r2SCAN+rVV10 predicts that amorphous Si41Mg31Al28 oxide (remark: a learned potential made the glass; this method failed its lab check; its conductivities tend to be low) has a Allen-Feldman thermal conductivity at 300 K of 1.13 W/(m K) and a thermal diffusivity at 300 K of 0.517 mm²/s. r2SCAN+rVV10 gives amorphous Ge47As16Se37 (remark: a learned potential made the glass; this method failed its lab check; its conductivities tend to be low) a Allen-Feldman thermal conductivity at 300 K of 0.215 W/(m K) and a thermal diffusivity at 300 K of 0.142 mm²/s. r2SCAN+rVV10 predicts that amorphous Hf70Y30 oxide (remark: a learned potential made the glass; this method failed its lab check; its conductivities tend to be low) has a Allen-Feldman thermal conductivity at 300 K of 0.855 W/(m K) and a thermal diffusivity at 300 K of 0.344 mm²/s. r2SCAN+rVV10 gives a-Al0.74Hf0.26O1.63 (remark: a learned potential made the glass; this method failed its lab check; its conductivities tend to be low) a Allen-Feldman thermal conductivity at 300 K of 1.09 W/(m K) and a thermal diffusivity at 300 K of 0.435 mm²/s. r2SCAN+rVV10 gives a-Zn0.6In0.3W0.1O1.35 (remark: a learned potential made the glass; this method failed its lab check; its conductivities tend to be low) a Allen-Feldman thermal conductivity at 300 K of 0.717 W/(m K) and a thermal diffusivity at 300 K of 0.276 mm²/s. r2SCAN+rVV10 gives amorphous Zn54In22Sn19Ga5 oxide (remark: a learned potential made the glass; this method failed its lab check; its conductivities tend to be low) a Allen-Feldman thermal conductivity at 300 K of 0.794 W/(m K) and a thermal diffusivity at 300 K of 0.304 mm²/s.